Computed values

| crystal | space group | method | result |
|---|---|---|---|
| orthorhombic KAgO2 | Pmmm | SevenNet-l3i5+D3(BJ) (machine-learned potential) | volume of the conventional unit cell (4 atoms) 64.49 Å³; volume per atom 16.12 Å³ |
| tetragonal CaLa2CSn | P4/mmm | r2SCAN meta-GGA | cell volume 137.0 Å³; number of formula units Z 1 |